crystal	symmetry	case	theory	remark	result
h-lithium manganese borate	-	-	r²SCAN+U and HSE06	-	highest longitudinal piezoelectric constant e 0.43 C/m²; largest longitudinal piezoelectric modulus d 3.3 pC/N; highest shear-mode piezoelectric charge coefficient 6.7 pC/N; absolute value of the hydrostatic piezoelectric modulus d$_{h}$ 0.0 pC/N; maximum longitudinal piezoelectric voltage coefficient 50.1 mV m/N; largest squared electromechanical coupling coefficient for thickness vibration 1.4 %
FeHfSbO$_{6}$	P4$_{2}$nm	-	r²SCAN+U	-	highest phonon frequency ω$_{max}$ 796 cm^-1; mean phonon frequency 376 cm^-1; Debye temperature from the mean phonon frequency 721 K; maximum phonon gap width Δω$_{max}$ 0 cm^-1; E$_{ZPE}$ 69.9 meV per atom; heat capacity per unit mass at constant volume and 298 K 0.371 kJ/(kg K)
Sc$_{2}$IO$_{6}$	P4$_{2}$/mnm	-	DFT-r2SCAN	-	heat of formation -2.20 eV per atom
Nb$_{2}$Ir$_{2}$GaBi	Fdd2	-	BEEF-vdW	-	theoretical largest eigenvalue gap in the neighborhood of the Fermi level 0.417 eV; theoretical gap between the highest occupied and lowest unoccupied levels 0.417 eV
monoclinic zinc tungstate	-	-	BLYP	from a calculation that gave no moduli	C$_{11}$ 188 GPa; C$_{12}$ 54.3 GPa; C$_{13}$ 98.2 GPa; C$_{33}$ 255 GPa; C$_{44}$ 40.8 GPa; C$_{66}$ 1.7 GPa
Sc$_{3}$Al	P6$_{3}$/mmc	-	DFT-r2SCAN	-	C11 127 GPa; C12 41.4 GPa; C13 32.9 GPa; C33 139 GPa; C44 47.0 GPa
lithium orthoantimonate	P2/c	free carriers (electrons)	r²SCAN+SOC	-	Seebeck coefficient at room temperature and a carrier concentration of 1e+18 cm⁻³ -424 μV K⁻¹; Seebeck coefficient at room temperature and a carrier concentration of 1e+19 cm⁻³ -232 μV K⁻¹; Seebeck coefficient at room temperature and a carrier concentration of 1e+20 cm⁻³ -80 μV K⁻¹
ScRh$_{4}$Ge$_{2}$	Pnma	-	DFT-r2SCAN	-	density of electronic states at ε$_{F}$ 0.40 per eV per atom
Y$_{3}$Pd$_{2}$Si$_{3}$	Cmcm	-	HSE06+SOC	-	thermopower of the undoped material at room temperature assuming DOS-proportional scattering -12 μV K⁻¹; thermopower of the undoped material at 600 K assuming DOS-proportional scattering -16 μV K⁻¹; thermopower of the undoped material at 900 K assuming DOS-proportional scattering -14 μV K⁻¹
C$_{14}$H$_{10}$ClP	P2$_{1}$	-	r²SCAN+rVV10	-	electron effective mass at 3° from the a axis 1.7 m₀; electron effective mass along [010] 3.6 m₀; electron m* at 3° relative to the a–b plane normal 6.0 m₀
Y$_{3}$CSe$_{2}$	Immm	-	DFT-r2SCAN	-	L* value 60; CIELAB a* -3; CIELAB yellow-blue coordinate b* -1; CIELAB chroma C* 3
LaSbO	I4/mmm	-	DFT-r2SCAN	-	nearest-neighbour bond length d(La–O) 2.43 Å; minimum Sb–Sb interatomic distance 3.04 Å
TaVN$_{2}$	P$\bar{3}$m1	-	MACE-MPA-0 (machine-learned potential)	-	frequency of the lowest Γ-point optical mode (negative values denote imaginary frequencies) 59.68 cm^-1
Sr$_{2}$TeCl$_{2}$	P$\bar{3}$m1	constrained to the Ca$_{2}$TeCl$_{2}$ lattice	rev-vdW-DF2	-	C$_{33}$ 76.79 GPa; C$_{44}$ 38.90 GPa; Hill-averaged Poisson ratio 0.355
LiPbPaS$_{4}$	Imma	-	r²SCAN+rVV10	-	Pa-site V$_{zz}$ 22.1 ×10²¹ V/m²; quadrupole asymmetry parameter for protactinium 0.75
rhodium metal	-	Pb on a lattice site, 1 out of 27	vdW-DF3-opt2	-	electronic DOS in a window of about ±0.4 eV centered on the Fermi energy 1.472 states/eV per atom
SrLa2PtO6	P21/c	-	DFT-r2SCAN	-	ratio of bulk to shear moduli (K/G) 3.12; P-wave velocity V$_{P}$ 5.16 km/s; transverse sound velocity 2.45 km/s; average sound velocity 2.75 km/s; Debye temperature 335 K; minimum lattice thermal conductivity 0.93 W/mK
KB$_{3}$SeO$_{7}$	P2$_{1}$/c	-	DFT-r2SCAN	-	heat of formation -2.14 eV per atom
Ti$_{6}$Nb$_{2}$CN$_{7}$	Imm2	-	DFT-r2SCAN	-	heat of formation -1.65 eV per atom
CsHoCdTe$_{3}$	Cmcm	-	r²SCAN+rVV10	-	average phonon frequency of the Cs atoms 53 cm^-1; average phonon frequency of the Ho atoms 87 cm^-1; average phonon frequency of the Cd atoms 101 cm^-1; average phonon frequency of the Te atoms 98 cm^-1
Ag2MgSnTe4	I-4	electrons	HSE06+SOC	-	peak τ-scaled power factor σS²/τ at room temperature 4.9 ×10¹⁰ W/(m K² s); peak τ-scaled power factor σS²/τ at 600 K 14 ×10¹⁰ W/(m K² s); peak τ-scaled power factor σS²/τ at 900 K 23 ×10¹⁰ W/(m K² s)
hexagonal MoSe$_{2}$(0001) with a rhombohedral MoS$_{2}$(0001) overlayer	-	-	r²SCAN+rVV10	-	work of interfacial separation 0.38 J m⁻²; closest atomic contact across the interface 3.66 Å; interface dipole (ID) 0.14 eV
Sc4Mg5In	C2/m	-	DFT-r2SCAN	-	3d orbital population per Sc atom (occupied states) 2.1; centroid of the occupied Sc 3d PDOS (E$_{F}$ = 0) -1.09 eV; 5s orbital population per In atom (occupied states) 1.4; centroid of the occupied In 5s PDOS (E$_{F}$ = 0) -5.84 eV; 5p orbital population per In atom (occupied states) 3.3; centroid of the occupied In 5p PDOS (E$_{F}$ = 0) -2.20 eV
Mg3Hg12WSe16	I-43m	-	DFT-HSE06	-	theoretical band gap 0.00 eV
BaAg3Ga2	C2/m	-	DFT-r2SCAN	-	Ba-site V$_{zz}$ -4.16 ×10²¹ V/m²; quadrupole asymmetry parameter for barium 0.73; magnitude of the Ba quadrupole coupling constant 23.7 MHz; highest nuclear quadrupole resonance frequency of barium 12.9 MHz
GaAl$_{3}$Sb$_{4}$	P$\bar{4}$3m	substitutional Si on the Al site, at the defect's most favorable μ limit	r²SCAN+rVV10 with HSE06 band edges	-	formation energy E$_{f}$ of the defect with charge +1 for a Fermi level at the top of the valence band 0.06 eV; formation energy E$_{f}$ of the defect with charge 0 for a Fermi level at the top of the valence band 1.17 eV; formation energy E$_{f}$ of the defect with charge -1 for a Fermi level at the top of the valence band 2.94 eV
C$_{16}$H$_{13}$BrO$_{2}$	Cc	-	r²SCAN+rVV10	-	heat of formation -0.08 eV per atom
ZrCuAl	Imma	-	DFT-r2SCAN	-	bulk modulus B$_{0}$ 127 GPa
Ag2ZnSiTe4	I-4	(112) surface, ending in Te over Ag2ZnSi, from the bulk band edges	r²SCAN+rVV10	-	CBM depth below vacuum 4.84 eV
Fd-3m MgCu2(111) on P-3m1 CaMg2As2(0001)	-	-	r²SCAN+rVV10 with HSE06 band edges	this method failed a lab check: a barrier's change between two metals on one substrate	n-type Schottky barrier height 0.75 eV; p-type Schottky barrier height 1.10 eV
Ti$_{11}$Ni$_{4}$	P4$_{2}$/mnm	-	DFT-r2SCAN	-	net magnetic moment μ 0.00 Bohr magnetons per atom
delafossite CuCoO$_{2}$	R$\bar{3}$m	-	Meep, on r²SCAN+U with the gap of HSE06	-	wire-grid extinction ratio (ER) at λ = 248 nm 49.3 dB; 248 nm transmittance as a wire-grid polarizer 40 %